{"formula": "Nb6RhSn", "sg": "Pm-3", "xc": "DFT-r2SCAN", "plasma frequency ωp [eV]": 3.22, "Fermi velocity vF (rms) [×10⁵ m/s]": 2.19, "ρλ [×10⁻¹⁶ Ω m²]": 11.8}
{"formula": "Ca3Ga2", "sg": "Immm", "xc": "DFT-r2SCAN", "plasma frequency ωp [eV]": 3.40, "Fermi velocity vF (rms) [×10⁵ m/s]": 5.29, "ρλ [×10⁻¹⁶ Ω m²]": 23.2, "lowest plasma frequency ωp [eV]": 2.63, "maximum plasma energy ħω_p [eV]": 4.00, "best-axis ρλ [×10⁻¹⁶ Ω m²]": 18.1}
{"formula": "Co3ZnIn2", "sg": "P4/mmm", "xc": "DFT-r2SCAN", "plasma frequency ωp [eV]": 3.09, "Fermi velocity vF (rms) [×10⁵ m/s]": 4.07, "ρλ [×10⁻¹⁶ Ω m²]": 21.9, "lowest plasma frequency ωp [eV]": 2.66, "maximum plasma energy ħω_p [eV]": 3.29, "best-axis ρλ [×10⁻¹⁶ Ω m²]": 19.0}
{"formula": "La2Ag3Zn2", "sg": "Cmcm", "xc": "DFT-r2SCAN", "plasma frequency ωp [eV]": 2.92, "Fermi velocity vF (rms) [×10⁵ m/s]": 3.23, "ρλ [×10⁻¹⁶ Ω m²]": 20.3, "lowest plasma frequency ωp [eV]": 2.31, "maximum plasma energy ħω_p [eV]": 3.53, "best-axis ρλ [×10⁻¹⁶ Ω m²]": 14.8}
{"formula": "La2LuSe3", "sg": "P-3m1", "xc": "r²SCAN+rVV10", "plasma frequency ωp [eV]": 4.99, "Fermi velocity vF (rms) [×10⁵ m/s]": 6.83, "ρλ [×10⁻¹⁶ Ω m²]": 14.4, "lowest plasma frequency ωp [eV]": 4.81, "maximum plasma energy ħω_p [eV]": 5.33, "best-axis ρλ [×10⁻¹⁶ Ω m²]": 13.2}
{"formula": "LaPd5Sn", "sg": "P4/mmm", "xc": "DFT-r2SCAN", "plasma frequency ωp [eV]": 3.95, "Fermi velocity vF (rms) [×10⁵ m/s]": 8.50, "ρλ [×10⁻¹⁶ Ω m²]": 27.5, "lowest plasma frequency ωp [eV]": 3.57, "maximum plasma energy ħω_p [eV]": 4.12, "best-axis ρλ [×10⁻¹⁶ Ω m²]": 25.1}
{"formula": "PtCuAg", "sg": "P3m1", "xc": "DFT-r2SCAN", "plasma frequency ωp [eV]": 7.14, "Fermi velocity vF (rms) [×10⁵ m/s]": 9.07, "ρλ [×10⁻¹⁶ Ω m²]": 8.93, "lowest plasma frequency ωp [eV]": 5.92, "maximum plasma energy ħω_p [eV]": 7.67, "best-axis ρλ [×10⁻¹⁶ Ω m²]": 7.61}
{"formula": "TaTe3", "sg": "P21/m", "xc": "r²SCAN+rVV10", "plasma frequency ωp [eV]": 1.50, "Fermi velocity vF (rms) [×10⁵ m/s]": 3.36, "ρλ [×10⁻¹⁶ Ω m²]": 79.4, "lowest plasma frequency ωp [eV]": 0.95, "maximum plasma energy ħω_p [eV]": 2.14, "best-axis ρλ [×10⁻¹⁶ Ω m²]": 45.0}
{"formula": "Ba3Zn2As2P2", "sg": "C2/m", "xc": "r²SCAN+rVV10", "plasma frequency ωp [eV]": 1.04, "Fermi velocity vF (rms) [×10⁵ m/s]": 3.46, "ρλ [×10⁻¹⁶ Ω m²]": 169, "lowest plasma frequency ωp [eV]": 0.21, "maximum plasma energy ħω_p [eV]": 1.29, "best-axis ρλ [×10⁻¹⁶ Ω m²]": 111}
{"formula": "NbV5Mo6", "sg": "Immm", "xc": "DFT-r2SCAN", "plasma frequency ωp [eV]": 7.00, "Fermi velocity vF (rms) [×10⁵ m/s]": 6.79, "ρλ [×10⁻¹⁶ Ω m²]": 7.22, "lowest plasma frequency ωp [eV]": 6.31, "maximum plasma energy ħω_p [eV]": 7.65, "best-axis ρλ [×10⁻¹⁶ Ω m²]": 6.14}
{"formula": "FeNi8Si2", "sg": "Immm", "xc": "DFT-r2SCAN", "plasma frequency ωp [eV]": 2.59, "Fermi velocity vF (rms) [×10⁵ m/s]": 2.33, "ρλ [×10⁻¹⁶ Ω m²]": 20.0, "lowest plasma frequency ωp [eV]": 2.43, "maximum plasma energy ħω_p [eV]": 2.82, "best-axis ρλ [×10⁻¹⁶ Ω m²]": 17.1}
{"formula": "YMgRh4Al2", "sg": "P4/mmm", "xc": "DFT-r2SCAN", "plasma frequency ωp [eV]": 3.98, "Fermi velocity vF (rms) [×10⁵ m/s]": 6.08, "ρλ [×10⁻¹⁶ Ω m²]": 21.4, "lowest plasma frequency ωp [eV]": 3.86, "maximum plasma energy ħω_p [eV]": 4.21, "best-axis ρλ [×10⁻¹⁶ Ω m²]": 19.1}
{"formula": "Y8CAs3Se4", "sg": "R-3m", "xc": "DFT-r2SCAN", "plasma frequency ωp [eV]": 3.87, "Fermi velocity vF (rms) [×10⁵ m/s]": 6.45, "ρλ [×10⁻¹⁶ Ω m²]": 22.1, "lowest plasma frequency ωp [eV]": 3.58, "maximum plasma energy ħω_p [eV]": 4.00, "best-axis ρλ [×10⁻¹⁶ Ω m²]": 20.8}
{"formula": "Ti3V3Ir2", "sg": "Pmm2", "xc": "DFT-r2SCAN", "plasma frequency ωp [eV]": 3.09, "Fermi velocity vF (rms) [×10⁵ m/s]": 2.80, "ρλ [×10⁻¹⁶ Ω m²]": 15.8, "lowest plasma frequency ωp [eV]": 2.77, "maximum plasma energy ħω_p [eV]": 3.49, "best-axis ρλ [×10⁻¹⁶ Ω m²]": 12.9}
{"formula": "Y4CI5", "sg": "C2/m", "xc": "r²SCAN+rVV10", "plasma frequency ωp [eV]": 1.63, "Fermi velocity vF (rms) [×10⁵ m/s]": 2.58, "ρλ [×10⁻¹⁶ Ω m²]": 56.3, "lowest plasma frequency ωp [eV]": 0.43, "maximum plasma energy ħω_p [eV]": 2.56, "best-axis ρλ [×10⁻¹⁶ Ω m²]": 26.5}
{"formula": "CuAu3Ge", "sg": "P21/m", "xc": "DFT-r2SCAN", "plasma frequency ωp [eV]": 5.70, "Fermi velocity vF (rms) [×10⁵ m/s]": 9.06, "ρλ [×10⁻¹⁶ Ω m²]": 14.5, "lowest plasma frequency ωp [eV]": 4.08, "maximum plasma energy ħω_p [eV]": 6.93, "best-axis ρλ [×10⁻¹⁶ Ω m²]": 10.3}
{"formula": "AgAu4", "sg": "Immm", "xc": "DFT-r2SCAN", "plasma frequency ωp [eV]": 8.22, "Fermi velocity vF (rms) [×10⁵ m/s]": 13.0, "ρλ [×10⁻¹⁶ Ω m²]": 9.75, "lowest plasma frequency ωp [eV]": 7.99, "maximum plasma energy ħω_p [eV]": 8.51, "best-axis ρλ [×10⁻¹⁶ Ω m²]": 8.85}
{"formula": "MnCoRuGe", "sg": "F-43m", "xc": "DFT-r2SCAN", "plasma frequency ωp [eV]": 3.68, "Fermi velocity vF (rms) [×10⁵ m/s]": 4.41, "ρλ [×10⁻¹⁶ Ω m²]": 16.2}
{"formula": "Ba3CuFe2O9", "sg": "C2/m", "xc": "r²SCAN+U", "plasma frequency ωp [eV]": 2.49, "Fermi velocity vF (rms) [×10⁵ m/s]": 2.97, "ρλ [×10⁻¹⁶ Ω m²]": 29.8, "lowest plasma frequency ωp [eV]": 1.09, "maximum plasma energy ħω_p [eV]": 3.02, "best-axis ρλ [×10⁻¹⁶ Ω m²]": 22.1}
{"formula": "Ba2Pd5Au12", "sg": "R-3m", "xc": "DFT-r2SCAN", "plasma frequency ωp [eV]": 3.77, "Fermi velocity vF (rms) [×10⁵ m/s]": 6.09, "ρλ [×10⁻¹⁶ Ω m²]": 22.3, "lowest plasma frequency ωp [eV]": 3.40, "maximum plasma energy ħω_p [eV]": 4.42, "best-axis ρλ [×10⁻¹⁶ Ω m²]": 16.8}
{"formula": "Ba2ScP2", "sg": "Ibam", "xc": "r²SCAN+rVV10", "plasma frequency ωp [eV]": 2.10, "Fermi velocity vF (rms) [×10⁵ m/s]": 2.67, "ρλ [×10⁻¹⁶ Ω m²]": 32.1, "lowest plasma frequency ωp [eV]": 1.92, "maximum plasma energy ħω_p [eV]": 2.32, "best-axis ρλ [×10⁻¹⁶ Ω m²]": 25.9}
{"formula": "Ca2LaNi4Al2", "sg": "C2/m", "xc": "DFT-r2SCAN", "plasma frequency ωp [eV]": 3.55, "Fermi velocity vF (rms) [×10⁵ m/s]": 3.92, "ρλ [×10⁻¹⁶ Ω m²]": 16.5, "lowest plasma frequency ωp [eV]": 2.61, "maximum plasma energy ħω_p [eV]": 4.52, "best-axis ρλ [×10⁻¹⁶ Ω m²]": 11.6}
{"formula": "V6NiGe", "sg": "Pm-3", "xc": "DFT-r2SCAN", "plasma frequency ωp [eV]": 3.30, "Fermi velocity vF (rms) [×10⁵ m/s]": 2.33, "ρλ [×10⁻¹⁶ Ω m²]": 11.2, "transport spin polarisation [%]": -13}
{"formula": "UAl2Si", "sg": "P4/mmm", "xc": "DFT-r2SCAN", "plasma frequency ωp [eV]": 4.80, "Fermi velocity vF (rms) [×10⁵ m/s]": 5.54, "ρλ [×10⁻¹⁶ Ω m²]": 13.2, "lowest plasma frequency ωp [eV]": 4.35, "maximum plasma energy ħω_p [eV]": 5.01, "best-axis ρλ [×10⁻¹⁶ Ω m²]": 12.6}